{"compound": "Hf2ZrIn4", "space_group": "P4/mbm", "method": "r2SCAN", "volume of the conventional unit cell [Å³]": 326.3, "number of atoms in the cell": 14}
{"compound": "Ta5GaSi3", "space_group": "Pnma", "method": "r2SCAN", "volume of the conventional unit cell [Å³]": 567.4, "number of formula units Z": 4, "volume per atom [Å³]": 15.76}
{"compound": "Li2PbGeS4", "space_group": "I-4", "method": "PBEsol", "volume of the conventional unit cell (Z = 2) [Å³]": 376.6, "volume per atom [Å³]": 23.53}
{"compound": "Tc4N3", "space_group": "I4/mmm", "method": "r2SCAN", "volume of the conventional unit cell [Å³]": 149.0, "number of atoms in the cell": 14}
{"compound": "Cs2KMnCl6", "space_group": "I4/mmm", "method": "r2SCAN+U+rVV10", "volume of the conventional unit cell (Z = 2) [Å³]": 602.4}
{"compound": "K2Cd3Ga3", "space_group": "R3m", "method": "PW91", "volume of the conventional unit cell (hexagonal axes, 24 atoms) [Å³]": 618.0}
{"compound": "Ga2SeS", "space_group": "P-6m2", "method": "PBE+D3(BJ)", "volume of the conventional unit cell (8 atoms) [Å³]": 182.8, "volume per atom [Å³]": 22.85}
{"compound": "K4Nb2OS10", "space_group": "Pca2_1", "method": "r2SCAN+rVV10", "volume of the conventional unit cell (Z = 4) [Å³]": 1667}
{"compound": "Yb2LuNbO6", "space_group": "P21/c", "method": "r2SCAN", "volume of the conventional unit cell (20 atoms) [Å³]": 254.6}
{"compound": "AgCuRhTiO4", "space_group": "C2/m", "method": "r2SCAN+U", "volume of the conventional unit cell (Z = 20) [Å³]": 1835}
{"compound": "Zn4In6Se13", "space_group": "I-43m", "method": "r2SCAN", "volume of the conventional unit cell (46 atoms) [Å³]": 1409}
{"compound": "FeRuCo3Ni3", "space_group": "P-4m2", "method": "MACE-MPA-0 (machine-learned potential)", "volume of the conventional unit cell (Z = 1) [Å³]": 92.11}